Calculated properties

DFT (r2SCAN) run on Sr4Au5Ge3 in No. 8 finished: states at the Fermi level per eV per atom of its element (Sr 4d) = 0.28, states at the Fermi level per eV per atom of its element (Au 5d) = 0.050, states at the Fermi level per eV per atom of its element (Ge 4s) = 0.029, states at the Fermi level per eV per atom of its element (Ge 4p) = 0.32
DFT (r2SCAN) run on Sc6PtGa5 in No. 65 finished: states at the Fermi level per eV per atom of its element (Sc 3d) = 0.60, states at the Fermi level per eV per atom of its element (Pt 5d) = 0.61, states at the Fermi level per eV per atom of its element (Ga 4s) = 0.049, states at the Fermi level per eV per atom of its element (Ga 4p) = 0.21
DFT (r2SCAN) run on ScRu2Sn in P4/mmm finished: states at the Fermi level per eV per atom of its element (Sc 3d) = 0.23, states at the Fermi level per eV per atom of its element (Ru 4d) = 0.55, states at the Fermi level per eV per atom of its element (Sn 5s) = 0.017, states at the Fermi level per eV per atom of its element (Sn 5p) = 0.16
DFT (r2SCAN) run on TaCoIrPt in Pmmm finished: states at the Fermi level per eV per atom of its element (Ta 5d) = 0.33, states at the Fermi level per eV per atom of its element (Co 3d) = 0.38, states at the Fermi level per eV per atom of its element (Ir 5d) = 0.19, states at the Fermi level per eV per atom of its element (Pt 5d) = 0.17
DFT (r2SCAN) run on Ca2BiO4 in No. 55 finished: states at the Fermi level per eV per atom of its element (Ca 3d) = 0.060, states at the Fermi level per eV per atom of its element (Bi 6s) = 0.56, states at the Fermi level per eV per atom of its element (Bi 6p) = 0.005, states at the Fermi level per eV per atom of its element (O 2p) = 0.35
DFT (r2SCAN) run on CoRh5Ir2 in No. 139 finished: states at the Fermi level per eV per atom of its element (Co 3d) = 1.11, states at the Fermi level per eV per atom of its element (Rh 4d) = 0.91, states at the Fermi level per eV per atom of its element (Ir 5d) = 0.97
DFT (r2SCAN) run on Zr4RhCu in P4/mmm finished: states at the Fermi level per eV per atom of its element (Zr 4d) = 0.55, states at the Fermi level per eV per atom of its element (Rh 4d) = 0.62, states at the Fermi level per eV per atom of its element (Cu 3d) = 0.099
r²SCAN+rVV10 run on K5OCl in No. 15 finished: states at the Fermi level per eV per atom of its element (O 2p) = 0.10, states at the Fermi level per eV per atom of its element (Cl 3p) = 0.043